- monoclinic V₃S₄ (trivanadium tetrasulfide) (C2/m): SCAN+rVV10 (remark: not the ground state) total magnetic moment 1.93 μB/formula unit
- orthorhombic Ca₇YPd₈ (Pmm2): r²SCAN magnetic moment per formula unit 0.00 μB
- rock-salt LaSb (Fm-3m): r²SCAN+D4 magnetic moment per formula unit 0.00 μB
- Ca3Mg2Zn9 (Immm): r²SCAN magnetic moment 0.00 μB per formula unit
- orthorhombic Ti₉W₂O₂₄ (C222): r²SCAN+U magnetic moment 0.00 μB per formula unit
- KNaLuF5 (Ama2): r²SCAN+rVV10 total spin moment 0.00 μB per formula unit
- orthorhombic BaCrHO₂ (Cmcm): GGA-PBE net moment 0.00 μB/formula unit
- monoclinic BiS₂ (bismuth disulfide) (C2/m): vdW-DF3-opt2 total spin moment per formula unit 0.00 μB